compound; space group; system; theory; remark; result
K2BaMgSb2; Pmc21; -; r2SCAN+rVV10; -; "quadrupole coupling size (Mg) 3.74 MHz; highest NQR line (Mg) 1.09 MHz"
Pd4AlGe; Pmc2_1; -; r2SCAN; -; "interband ε2 (3 eV) 11; interband ε2 (5 eV) 6.5"
CaZn2F6; C2/m; -; r2SCAN; -; elastic constant (C46) 7.6 GPa
LaPtGaSi; Cmcm; -; r2SCAN; -; states at Fermi level with spin-orbit coupling 0.41 per eV per atom
CaMn(CO3)2; R-3; -; r2SCAN+U; without LO-TO splitting; top optical phonon 1433 cm-1
Sr5P4; Cmce; 600 K; r2SCAN+rVV10; -; "lattice thermal conductivity within one 100 nm grain (a) 0.92 W/(m K); lattice thermal conductivity within one 100 nm grain (b) 0.90 W/(m K); lattice thermal conductivity within one 100 nm grain (c) 1.0 W/(m K)"
Na2TcH9; P-62m; -; HSE06; -; calculated band gap 5.6 eV
CrGeF4; C2/c; -; PBE0; not the ground state; largest spin moment on one atom 3.298 μB
monoclinic HfO2; P2_1/c; interstitial Ti atom; r2SCAN with HSE06 band edges; -; "zero phonon line (hole capture at charge +2) 3.11 eV; relaxation energy (hole capture at charge +2) 0.85 eV; mean phonon energy (hole capture at charge +2) 62 meV; lower bound on the Huang Rhys factor (hole capture at charge +2) 13.8; classical barrier to nonradiative capture (hole capture at charge +2) 1.50 eV; emission peak if radiative (hole capture at charge +2) 2.26 eV"
(H3O)I·2H2O; Cc; -; r2SCAN+rVV10; -; "mean Bader basin volume (O) 17.6 Å³; mean Bader basin volume (H) 2.0 Å³; mean Bader basin volume (I) 50.0 Å³"
Hf3InO; Pm-3m; -; r2SCAN; the crystal is unstable; energy given off on taking up solid Mg 1.65 eV per Mg atom
HfZrPd2; Pmmm; -; PET-OMAD-S (machine-learned potential); doubtful; "shear modulus (Hill average) 22.95 GPa; Young's modulus (Hill average) 65.24 GPa; Poisson's ratio (Hill average) 0.421; longitudinal speed of sound in a polycrystal 3.889 km/s; transverse speed of sound in a polycrystal 1.434 km/s; elastic Debye temperature 185.1 K"
Cs2Ag2CaCl6; C2/m; -; r2SCAN+rVV10; -; "nearest neighbours (Ag–Cl) 2.44 Å; nearest neighbours (Ca–Cl) 2.70 Å; nearest neighbours (Cs–Cl) 3.46 Å"
Sr2Ca2As2O; I4/mmm; -; r2SCAN+rVV10 and r2SCAN; -; mean longitudinal polar phonon 31 meV
cubic V3Sb(100)/orthorhombic KO(110) interface; -; -; r2SCAN+rVV10 with HSE06 band edges; this method failed a lab check: a barrier's change between two metals on one substrate; "electron barrier 0.97 eV; hole barrier 3.26 eV"
Rb3Li2UCl9; P-3m1; -; r2SCAN+U; -; magnetisation 0.055 T